{"compound": "CaFe2O4-type Y2SrO4", "method": "Boltzmann equation in r²SCAN", "relative coherence contribution to the lattice thermal conductivity at 300 K (BTE, r2SCAN) [%]": 10.63, "ratio of maximum to minimum directional lattice thermal conductivity at 300 K from the Boltzmann transport equation with the r2SCAN functional": 2.45, "r2SCAN BTE phonon thermal conductivity κ_ph in the direction of poorest heat conduction at 300 K [W/(m·K)]": 2.93, "r2SCAN Boltzmann-equation mean phonon linewidth relative to frequency at 300 K [%]": 2.39, "direction-averaged lattice contribution to the thermal conductivity at 300 K from Boltzmann transport theory at the r2SCAN level [W/(m·K)]": 4.41, "experimental value": "thermal conductivity = 7.6 W/(m K) (polycrystal, 300 K, 98.8% dense, laser flash)"}
{"compound": "CsKMg2SbAs", "space_group": "Imm2", "method": "HSE06", "mean interatomic distance between arsenic and its 4 nearest neighbouring atoms [Å]": 2.727}
{"compound": "Li3Pm3ZrSe8", "space_group": "R-3m", "method": "HSE06", "remark": "4f levels left out", "calculated VBM–CBM gap [eV]": 1.76}
{"compound": "VLiRb2Br6", "space_group": "C2/m", "method": "r²SCAN+U+rVV10", "mean-field estimate of the ordering temperature [K]": 4.5, "Curie-Weiss temperature θ_CW [K]": -4.1}
{"compound": "MnGeBr4", "space_group": "C2/m", "method": "HSE06", "calculated minimum direct band gap [eV]": 3.54}
{"compound": "CrMnLaSr3O8", "space_group": "Amm2", "method": "r²SCAN+U", "bulk modulus B [GPa]": 147}
{"compound": "Pmn2_1 Ag3PS4(100)/Imm2 SrSi6N8(100) heterojunction", "method": "r²SCAN+rVV10 with HSE06 band edges", "valence band step from the substrate to the film [eV]": 0.90, "conduction band step from the substrate to the film [eV]": -1.24}
{"compound": "Bi2AuRhBa", "space_group": "P2_1/m", "method": "r²SCAN+rVV10", "6s-projected electron count per Bi site in the occupied bands": 1.8, "centre of gravity of the occupied Bi 6s states with respect to the Fermi energy [eV]": -11.16, "6p-projected electron count per Bi site in the occupied bands": 3.6, "centre of gravity of the occupied Bi 6p states with respect to the Fermi energy [eV]": -2.97}
{"compound": "C6H6AlIO2", "space_group": "P-1", "method": "r2SCAN", "calculated direct gap E_g,dir [eV]": 3.462}
{"compound": "FeScSi3", "space_group": "I4mm", "method": "r2SCAN", "modulus of elasticity in shear [GPa]": 55, "E [GPa]": 145}
{"compound": "zinc-blende GaAs", "space_group": "F-43m", "system": "B on Ga's site next to Ga on As's site", "method": "HSE06", "remark": "B_Ga–Ga_As can rearrange into a lower defect; at or just beyond a band edge in HSE06", "E(2+/1+) - E_VBM [eV]": -0.08, "E_CBM - E(2+/1+) [eV]": 1.43}
{"compound": "MnCo2Sn", "space_group": "Fm-3m", "system": "+1.5% biaxial strain in the (001) plane", "method": "LDA", "electronic density of states near the Fermi level (within about 0.2 eV) [states/eV per atom]": 0.362, "mean carrier speed at the Fermi energy [10⁵ m/s]": 4.833, "degree of spin polarisation around E_F [%]": 62.64, "highest spin moment of any atom [Bohr magnetons]": 3.005, "E_strain [meV atom⁻¹]": 3.881, "average of the two in-plane principal stresses (tension taken as positive) [GPa]": 3.555, "experimental value": "unstrained MnCo2Sn (L2_1, Fm-3m): ordered moment = 3.6 μB (for Mn)"}
{"compound": "CaTi4As6O24", "space_group": "R-3", "system": "300 K", "method": "r2SCAN", "median mean free path Λ of thermal energy carriers [nm]": 4.2, "median v_g of heat-carrying phonons [km/s]": 2.4, "median relaxation time τ of the heat carriers [ps]": 2.4}
{"compound": "LiGe2O6As", "space_group": "C2/c", "method": "r2SCAN", "electronic band gap at the r2SCAN level without SOC [eV]": 3.74}
{"compound": "Ta16TiZr3N24", "space_group": "P312", "system": "(11-20) slab", "method": "r2SCAN", "electron work function [eV]": 3.74}
{"compound": "Ag2CaSe2", "space_group": "P-3m1", "method": "r2SCAN", "remark": "without LO-TO splitting", "ω_max(Γ) [cm-1]": 191}